Calculated properties

LDA gives a neutral vacancy on the In sublattice (next to 2 As and 2 P) in As1 In4 N1 P2 [Pmm2] (supercell size: 32 atoms, reference: pure elements) (remark: doubtful: it includes the strain energy of another functional's geometry) a ΔE_f of 3.55 eV.